DFT results

VAgP₂Se₆ [#1] / r2SCAN+rVV10 / site moments (V) 1.84 μB
Mo₂La₂O₇ [#88] / r2SCAN+U / site moments (Mo) 1.18 μB
K2NpCl7 [C2/c] / r2SCAN+U / site moments (Np) 2.22 μB
Eu₂SF₂ [#164] / r²SCAN / site moments (Eu) 6.72 μB / site moments (S) -0.06 μB
MnV₃P₄O₁₆ [#6] / r2SCAN+U / site moments (Mn) 3.97 μB
EuHfO3Cl [C2/m] / r²SCAN / site moments (Eu) 5.94 μB / site moments (Cl) -0.04 μB
Mn₂CaRbCl₈ [#147] / r2SCAN+U+rVV10 / site moments (Mn) 4.04 μB
Nb3V2Ge3 [P63/mcm] / r²SCAN / site moments (Nb) 0.09 μB
C₂₂H₂₄CoN₄O₈ [#2] / r2SCAN+rVV10 / site moments (Co) 2.60 μB
YCo2Ga2B [P4/mmm] / r²SCAN / site moments (Y) 0.06 μB / site moments (Co) 0.85 μB / site moments (B) -0.04 μB
Zn-kapellasite (Cu₃ZnO₆H₆Cl₂) / r2SCAN+rVV10 / site moments (Cu) 0.70 μB / site moments (O) 0.07 μB
AmSc₂Ra₃O₉ [#164] / r²SCAN / site moments (Am) 3.23 μB
TaMnMg₂O₆ [#1] / r2SCAN+U / site moments (Mn) 3.33 μB
MoSn₃F₉ [#9] / r2SCAN+U / site moments (Mo) 1.76 μB
Hf2WMn3 [R-3m] / r²SCAN / site moments (Hf) -0.46 μB / site moments (W) -0.50 μB / site moments (Mn) 2.05 μB
Co2Ni5Pd2 [C2/m] / r²SCAN / site moments (Co) 2.03 μB / site moments (Pd) 0.25 μB